Calculations on CrSrF6 (space group R-3) with r2SCAN+U yield a net magnetic moment of 0.25 μB per atom.
Calculations on GaInTe (space group P3m1) with r2SCAN+rVV10 yield a net magnetic moment of 0.00 μB per atom.
Calculations on Zn2SrO3 (space group Cmc2_1) with r²SCAN yield a net magnetic moment of 0.00 μB per atom.
Calculations on γ-TiAl (space group P4/mmm) with PBE0 (remark: in its own antiferromagnetic order) yield a net magnetic moment of 0.00 μB per atom.
Calculations on As2O5 (space group Pnna) with r²SCAN yield a net magnetic moment of 0.00 μB per atom.
Calculations on NiCeGe (space group P6_3/mmc) with r²SCAN yield a net magnetic moment of 0.00 μB per atom.
Calculations on SnCrAgS4 (space group Imma) with r²SCAN yield a net magnetic moment of 0.00 μB per atom.
Calculations on Ta3GdO9 (space group Pnma) with r²SCAN yield a net magnetic moment of 0.00 μB per atom.